DFT-PBE gives 3C-SiC [F-43m, No. 216] a unit cell volume of 83.98 Å³, a number of atoms in the cell of 8 and a volume per atom of 10.50 Å³.
BLYP gives Tl2SnS3 (thallium tin sulfide) [C2/m, No. 12] a unit cell volume of 834.2 Å³ and a number of atoms in the cell of 24.
DFT-PBE predicts that rocksalt TiN has a unit cell volume (8 atoms) of 76.59 Å³.
DFT (r2SCAN) gives Na3LiMo6Se8 (sodium lithium molybdenum selenide) [P-1, No. 2] a unit cell volume of 363.8 Å³, a number of formula units Z of 1 and a volume per atom of 20.21 Å³.
DFT (r2SCAN) gives Ag2CuPS4 [Aem2] a unit cell volume (32 atoms) of 635.8 Å³.
DFT (r2SCAN) predicts that intermetallic Ca2Zn3 [P4/mbm, No. 127] has a unit cell volume (Z = 2) of 231.7 Å³.
HSE06+D3 gives SnBr4 (tin bromide) [I-42m, No. 121] a unit cell volume (10 atoms) of 411.1 Å³ and a volume per atom of 41.11 Å³.
DFT-PBEsol predicts that LaNiON [Pmmm, No. 47] has a unit cell volume (4 atoms) of 50.84 Å³ and a volume per atom of 12.71 Å³.
PET-MAD-S 1.6 (machine-learned potential) predicts that Li2SiF6 [P321, No. 150] has a unit cell volume of 259.9 Å³ and a number of formula units Z of 3.
optB86b-vdW predicts that Ge3As2Te6 [R-3m, No. 166] has a unit cell volume (hexagonal axes, 33 atoms) of 897.9 Å³.
HSEsol gives SiCH4Br [Pbca] a unit cell volume (56 atoms) of 828.8 Å³ and a volume per atom of 14.80 Å³.
DFT-PBE gives SrCdAlSi2 (strontium cadmium aluminum silicide) [P3m1, No. 156] a unit cell volume (5 atoms) of 121.6 Å³.